DFT results

GGA-PBE run on TiCoSi [Pnma] finished: unit-cell volume (12 atoms) = 156.8 Å³, volume per atom = 13.07 Å³
r2SCAN+U run on GdFe15InSi15O48 [#1] finished: volume of the conventional unit cell (Z = 1) = 893.6 Å³, volume per atom = 11.17 Å³